Simulation summary

compound & symmetry & system & theory & δ(Os) relative to the ¹⁸⁹Ir source [mm/s] \\
\hline
CsNpOsO$_6$ & Imma & 189Os Mössbauer parameters & r²SCAN & -0.24 \\